First-principles data

Compound	Space group	System	Theory	Remark	Zero-phonon energy for electron capture at a centre of charge +2 [eV]	Reorganization energy for electron capture by the q = +2 defect [eV]	Luminescence band maximum for radiative capture of an electron by the defect with charge +2 [eV]	FWHM at 300 K of the luminescence from electron capture by a centre of charge +2 [eV]
3R-MoTe2	R3m	interstitial Mo	r2SCAN+rVV10 with HSE06 band edges	further charges may be stable	0.88	0.04	0.84	0.11